C₁₀H₁₀N₄OS [No. 2] was studied in r2SCAN+rVV10, where its modulus of rigidity equals 6.4 GPa, its Young's modulus E equals 16.9 GPa, its ν equals 0.33, its ρ equals 1.54 g/cm^3, its incompressibility K equals 12.9 GPa and its universal anisotropy index (5G_V/G_R + K_V/K_R − 6) equals 26.
Cu1 Ga1 Ir1 Ni1 [No. 47] was studied in DFT-r2SCAN, where its R(450 nm) equals 55 %, its R(550 nm) equals 56 %, its R(633 nm) equals 58 % and its R(650 nm) equals 59 %.